With SCAN, we obtain for GaRuO4 [P-421m] an energy by which the lowest altermagnetic ordering is favored over its best non-AM competitor of 2.0 meV per magnetic atom, an average altermagnetic spin splitting of 0.056 eV and a largest altermagnetic band splitting of 0.33 eV.
With DFT-r2SCAN, we obtain for ZrRuO4 [P21212] an energy by which the lowest altermagnetic ordering is favored over its best non-AM competitor of -85.6 meV per magnetic atom.